Simulation summary

1. O$_{7}$PbTi$_{3}$ (space group No. 11): r2SCAN pressure coefficient of the highest-frequency mode 5.7 cm-1/GPa, mode Grüneisen parameter of the highest-frequency phonon 1.02, lowest mode Grüneisen parameter γ$_{i}$, excluding modes below 50 cm-1 -0.36, K$_{0}$ 147 GPa
2. AsF$_{6}$K (space group No. 166): HSE06 electronic dielectric constant 1.91, refractive index (RI) 1.38, Δn 0.012, electronic zero-frequency reflectivity R(0) 0.026, electronic part of the polarisability (α$_{el}$) 6.27 Å³ per formula unit
3. B$_{2}$GeNi$_{5}$O$_{10}$ (space group No. 26): r2SCAN+U shifted to the HSE06 gap refractive index n$_{a}$ at 589 nm 2.00, n$_{b}$(589 nm) 2.08, real part of the refractive index for E ∥ c at 589 nm 2.03
4. C5H4CoNO3P (space group P2_1/c): r2SCAN+rVV10 shifted to the HSE06 gap RI (long-wavelength limit) 1.74, electronic dielectric constant 3.03, refractive index n (λ = 589 nm) 1.77, long-wavelength birefringence 0.228, refractive-index anisotropy at 589 nm 0.249, ν$_{d}$ 32
5. Ba$_{2}$O$_{2}$Sb$_{3}$Sr$_{4}$ (space group No. 139): r2SCAN+rVV10 magnetic moment per atom 0.00 μB/atom
6. CuNaSe$_{3}$ (space group No. 15): r2SCAN R at λ = 450 nm 23 %, R at λ = 550 nm 33 %, R at λ = 633 nm 36 %, R at λ = 650 nm 37 %
7. Cl$_{5}$Pb$_{2}$Rb (space group No. 14): MS2 computed band gap E$_{g}$ 3.89 eV; vs lab value: band gap = 4.83 eV (monoclinic)
8. Ag$_{4}$S$_{4}$Si (space group No. 5): r2SCAN electron effective mass in a direction tilted 9 degrees from the perpendicular to the ab plane 0.24 mₑ, electron effective mass m$_{e}$* along the b direction 0.28 mₑ, effective mass of electrons at an angle of 9° to the crystallographic a axis 0.51 mₑ
9. beta-Ga2O3 (space group C2/m), Li on Ga's site next to N on O's site: r2SCAN (remark: Li_Ga–N_O(+5) has rearranged away from the named sites; the host may rearrange around Li_Ga–N_O(+5); Li_Ga–N_O(+5) may not be converged) transition level (3+/5+) above E$_{v}$ -0.17 eV
10. HfRhGa (space group P-62m), dilute As solute: r2SCAN (remark: it replaces Ga; with a chemical potential of -0.73 eV for the replaced atom) solution energy E$_{sol}$ (elemental solute reference) -1.06 eV
11. GeLiS$_{4}$Sc (space group No. 62): G₀W₀@r2SCAN computed difference between the direct and fundamental G0W0 band gaps without excitonic effects 0.16 eV
12. Cl$_{8}$Ga$_{2}$Ni (space group No. 15): r2SCAN+U+rVV10 Cl rms displacement from equilibrium along a, ⟨u_a²⟩^(1/2), at 298 K 0.161 Å, b-axis RMS displacement of Cl at 298 K 0.170 Å, u$_{rms}$,∥c(Cl, 298 K) 0.142 Å
13. ZnCo3F8 (space group C222): r2SCAN+U convex hull distance ΔE$_{hull}$ 86 meV atom⁻¹, mass per unit volume 4.16 g/cc
14. Au$_{5}$Cu$_{2}$Pd$_{2}$ (space group No. 2): r2SCAN mean atoms-in-molecules (AIM) charge on Pd 0.01 e, mean atoms-in-molecules (AIM) charge on Cu 0.36 e, mean atoms-in-molecules (AIM) charge on Au -0.15 e
15. PW$_{2}$ (space group No. 129): LDA mass per unit volume 15.52 g/cc, energy above the convex hull of competing phases 132 meV atom⁻¹, DOS at the Fermi level 0.43 per eV per atom
16. Cs$_{2}$PaPr$_{2}$S$_{6}$ (space group No. 12): HSE06 (remark: 4f levels left out) computed minimum direct band gap 1.82 eV